Task: estimate the r²SCAN result for LaMg2Al (Cmcm).
Answer: plasma energy 2.23 eV, rms electron group velocity at E$_F$ 3.92 ×10⁵ m/s, electrical resistivity times electron MFP 40.7 ×10⁻¹⁶ Ω m², lowest plasma frequency ω$_p$ 2.12 eV, largest principal plasma frequency 2.33 eV and figure of merit ρλ along the optimal transport axis 37.5 ×10⁻¹⁶ Ω m²

Task: estimate the HSE result for the P$_{\mathrm{Si}}$ defect in amorphous O-Zr-Si (16.7 at.% Zr and 16.7 at.% Si, balance O) (averaged over sites) (remark: this method failed its lab check; a learned potential made the glass).
Answer: (+/−) level relative to the valence band maximum 4.22 eV and (+/−) level's depth below the conduction band minimum 1.35 eV

Task: estimate the r²SCAN result for CaBi$_2$NpO$_8$ (Cmmm).
Answer: net magnetic moment μ 0.09 μ_B/atom

Q: What does r²SCAN shifted to the HSE06 gap give for La$_3$BeCrS$_7$ (P6$_3$)?
A: The calculated absorption onset energy minus bandgap is 0.08 eV, the direct absorption edge (α = 10 μm⁻¹) is 3.08 eV, the α at 589 nm (direct transitions only) is 0.00 per μm and the theoretical maximum power conversion efficiency of a 0.5 μm thick solar cell from direct absorption is 17.1 %.

Task: estimate the r²SCAN+U result for CoMnCr$_2$O$_6$ (R3).
Answer: elastic stiffness C11 371 GPa, elastic stiffness C12 156 GPa, elastic stiffness C13 148 GPa, elastic stiffness C33 330 GPa, elastic stiffness C44 117 GPa and elastic stiffness C14 -2.7 GPa

Q: What does r²SCAN give for KAl$_3$Si$_3$O$_{10}$(OH)$_2$ (Cc)?
A: The electron effective mass along the b axis is 0.47 m_e, the effective electron mass at 7° to the a direction is 0.48 m_e and the electron m* at 7° relative to the a–b plane normal is 0.54 m_e.

Q: What does r²SCAN give for Ag$_3$Sn (Pm$\bar{3}$m)?
A: The electric field gradient V$_{zz}$ at Ag is -1.88 ×10²¹ V/m², the η$_Q$(Ag) is 0.00 and the electric field gradient V$_{zz}$ at Sn is 0.00 ×10²¹ V/m².

Task: estimate the WC result for Sn3Ge2Si3 (P3m1).
Answer: density of states within about 0.2 eV of the Fermi energy 0.171 states/eV per atom